DFT results

Formula, Symmetry, Case, Functional, Remark, Result, measured
trigonal Tl3MgCa2, No. 164, -, PBEsol, -, net spin moment 0.00 μ_B/atom, -
zinc blende cadmium sulphide, No. 216, ε_biax = +1.2% in the (001) plane, WC, -, "hole conductivity effective mass (directional harmonic mean) 0.264 m₀; energy difference ΔE with respect to the unstrained lattice 1.014 meV/atom; average in-plane normal stress (+ tensile, − compressive) 0.526 GPa", unstrained CdS (phase not stated): hole mass = 0.8 m_e (weighted average)
monoclinic TcVCd2O6, No. 14, -, r2SCAN+U, -, "calculated smallest direct band-gap energy Eg,dir 0.88 eV", -
NASICON-type silver titanium phosphate, -, gap: G0W0, the Bethe-Salpeter equation (on r2SCAN's bands), -, S1 exciton binding energy (BSE) 1.025 eV; energy offset ΔE of the lowest optically bright exciton from the lowest singlet state 261 meV; E(first non-dark singlet) − E(S1) 50 meV; total oscillator strength of the first bright excitonic transition 0.29 per nm³; lowest bright exciton oscillator strength for optimally polarised light 0.9 per nm³; exciton singlet–triplet splitting 56.5 meV, -
orthorhombic indium vanadate, -, -, r2SCAN, -, net spin moment 0.00 μ_B/atom, -
orthorhombic CuCa2LiP2, No. 62, -, DD-RSH-CAM with spin-orbit coupling, -, calculated energy gap 1.47 eV, -
trigonal NbTiC2, No. 164, -, MACE-MPA-0 (machine-learned potential), -, wavenumber of the lowest-lying optical phonon at the Brillouin zone centre (negative if imaginary) 84.59 cm-1, -
trigonal Cd2SrI6, No. 162, -, a fit to the RPA's screening (on r2SCAN's bands), -, screening parameter μ 1.17 Å⁻¹, -
Cs3Tl(TeO3)2, P-3, -, HSE06 with spin-orbit coupling, -, HSE06 spin splitting at the conduction band minimum 0.000 meV; energy gap Eg from the HSE06 hybrid functional with spin–orbit interaction 3.33 eV; HSE06 spin splitting at the valence band maximum 0.000 meV; Rashba parameter at the conduction band minimum (HSE06) 0.00 eV Å; Rashba parameter at the valence band maximum (HSE06) 0.00 eV Å; Eg^dir − Eg (HSE06+SOC) 0.00 eV, -
Li, Im-3m, at 0.5 GPa, r2SCAN, -, resistivity ρ at 300 K 10.2 μΩ cm, "Li (bcc, Im-3m) at ambient pressure: resistivity = 8.5 μΩ cm"
rhombohedral Mg3LaAs3, No. 160, -, r2SCAN, -, calculated density 4.37 g cm⁻³; energy relative to competing phases 32 meV/atom; atomisation energy per atom 3.59 eV/atom, -
rhombohedral NaAsCO, No. 160, -, WC, doubtful: it includes the strain energy of another functional's geometry, formation enthalpy -0.35 eV/atom, -